Pt₃Se₅Te (space group P3m1)
functional: PBE+D3(BJ)
cell volume: 183.5 Å³
number of atoms in the cell: 9
volume per atom: 20.39 Å³

vanadium titanium carbide (V₄TiC₅) (space group R3̄m)
functional: GGA-PBEsol
volume of the unit cell (hexagonal axes, Z = 3): 268.1 Å³

tantalum platinum carbide (Ta₂PtC) (space group P6₃/mmc)
functional: r²SCAN
cell volume (8 atoms): 113.3 Å³
volume per atom: 14.16 Å³

hafnium cobalt silicide (HfCo₂Si) (space group P4/mmm)
functional: MACE-MPA-0 (machine-learned potential)
conventional cell volume: 52.40 Å³
number of formula units Z: 1
volume per atom: 13.10 Å³